{"compound": "Y6P5Bi", "space_group": "C2/m", "method": "PET-OMAD-S (machine-learned potential)", "volume of the conventional unit cell (Z = 2) [Å³]": 559.8}
{"compound": "BaMg4Ge2", "space_group": "P4_2/mnm", "method": "GGA-PBE", "volume of the conventional unit cell [Å³]": 344.1, "number of atoms in the cell": 14}
{"compound": "Na2ZnSiS4", "space_group": "I-4", "method": "r²SCAN", "unit cell volume (16 atoms) [Å³]": 352.4}
{"compound": "ordered AlP0.25As0.25Sb0.5", "space_group": "I-42m", "method": "PET-OMat-S+D3(BJ) (machine-learned potential)", "volume of the unit cell (16 atoms) [Å³]": 401.3}
{"compound": "Ga2Al2B3As7", "space_group": "R3m", "method": "r²SCAN", "unit-cell volume (hexagonal axes, Z = 3) [Å³]": 791.8}
{"compound": "WMo3S8", "space_group": "P-6m2", "method": "rVV10", "unit cell volume [Å³]": 222.6, "number of atoms in the cell": 12}
{"compound": "CdNbAu2", "space_group": "P4/mmm", "method": "HSE", "conventional cell volume (Z = 1) [Å³]": 72.23}
{"compound": "UCo4Sn", "space_group": "F-43m", "method": "DFT-LDA", "volume of the conventional unit cell [Å³]": 314.3, "number of formula units Z": 4}
{"compound": "calcite-type VBO3", "space_group": "R-3c", "method": "r²SCAN+U", "volume of the conventional unit cell (hexagonal axes) [Å³]": 270.0, "number of formula units Z": 6}
{"compound": "Ti2(CN2)3", "space_group": "R-3c", "method": "r²SCAN", "volume of the conventional unit cell (hexagonal axes, Z = 6) [Å³]": 774.8, "volume per atom [Å³]": 11.74}
{"compound": "ordered Mg0.25Cd0.75Te", "space_group": "P3m1", "method": "r²SCAN", "cell volume [Å³]": 279.3, "number of atoms in the cell": 8, "volume per atom [Å³]": 34.92}
{"compound": "theta-Al2Cu", "space_group": "I4/mcm", "method": "GGA-PBEsol", "conventional cell volume [Å³]": 173.7, "number of atoms in the cell": 12}
{"compound": "CeNi3", "space_group": "P6_3/mmc", "method": "r²SCAN+rVV10", "volume of the conventional unit cell (Z = 2) [Å³]": 112.1, "volume per atom [Å³]": 14.01}
{"compound": "rubidium molybdate", "space_group": "Fddd", "method": "r²SCAN", "cell volume (56 atoms) [Å³]": 1220}
{"compound": "Mg2Pd3As", "space_group": "R-3m", "method": "GGA-PBEsol", "unit cell volume (hexagonal axes) [Å³]": 295.0, "number of formula units Z": 3}
{"compound": "bcc tantalum", "method": "DFT-LDA", "cell volume V (2 atoms) [Å³]": 34.36, "volume per atom [Å³]": 17.18}
{"compound": "Mn2Fe3Pt3", "space_group": "R3m", "method": "MACE-MPA-0 (machine-learned potential)", "conventional cell volume (hexagonal axes, 24 atoms) [Å³]": 331.9}
{"compound": "BaSrPd4As4", "space_group": "C2/m", "method": "GGA-PBE", "cell volume [Å³]": 421.2, "number of formula units Z": 2, "volume per atom [Å³]": 21.06}
{"compound": "CrRu2ZnN", "space_group": "P4/mmm", "method": "SevenNet-0 (machine-learned potential)", "volume of the conventional unit cell [Å³]": 63.32, "number of formula units Z": 1, "volume per atom [Å³]": 12.66}
{"compound": "Ba2ScTaO6", "space_group": "Amm2", "method": "MACE-MPA-0 (machine-learned potential)", "volume of the conventional unit cell (Z = 2) [Å³]": 291.4}
{"compound": "Y7V8AsO32", "space_group": "I-4", "method": "r²SCAN", "unit-cell volume [Å³]": 1120, "number of formula units Z": 2}
{"compound": "W35C37", "space_group": "P-6m2", "method": "r²SCAN", "unit-cell volume (72 atoms) [Å³]": 745.2}
{"compound": "Al4B3P7", "space_group": "Imm2", "method": "r²SCAN", "conventional cell volume [Å³]": 458.6, "number of atoms in the cell": 28, "volume per atom [Å³]": 16.38}
{"compound": "Fr2MgZnI6", "space_group": "P-3m1", "method": "GGA-PBEsol", "unit cell volume [Å³]": 394.0, "number of formula units Z": 1}
{"compound": "face-centered cubic magnesium", "method": "GGA-PBE", "cell volume [Å³]": 92.18, "number of atoms in the cell": 4}
{"compound": "Tb5Fe2Si", "space_group": "I4/mcm", "method": "GGA-PBE", "cell volume (Z = 4) [Å³]": 749.1}
{"compound": "cesium lithium molybdate", "space_group": "I-4", "method": "GGA-PBE", "conventional cell volume (14 atoms) [Å³]": 298.2}
{"compound": "ordered Mg0.25Hg0.75Te", "space_group": "P-43m", "method": "PBEsol+D3", "cell volume (8 atoms) [Å³]": 268.7, "volume per atom [Å³]": 33.59}
{"compound": "L12 Ni3Pd", "method": "DFT-LDA", "cell volume [Å³]": 44.64, "number of formula units Z": 1, "volume per atom [Å³]": 11.16}
{"compound": "rubidium magnesium iodide", "space_group": "P6_3/mmc", "method": "r²SCAN+rVV10", "unit-cell volume (10 atoms) [Å³]": 390.8}
{"compound": "WC-type niobium nitride", "method": "SevenNet-0 (machine-learned potential)", "cell volume [Å³]": 22.18, "number of atoms in the cell": 2}
{"compound": "LaInSTe", "space_group": "R3m", "method": "GGA-PBE", "volume of the conventional unit cell (hexagonal axes, Z = 3) [Å³]": 400.4}